First-principles data

Q: What does r2SCAN+rVV10 give for AgCd2GaTe4 (I-42m)?
A: The isochoric heat capacity (50 K) is 101.6 J/(mol K), the isochoric heat capacity (100 K) is 158.4 J/(mol K), the isochoric heat capacity (200 K) is 187.2 J/(mol K), the isochoric heat capacity (298 K) is 193.6 J/(mol K), the isochoric heat capacity (600 K) is 198.4 J/(mol K) and the isochoric heat capacity (1000 K) is 199.2 J/(mol K).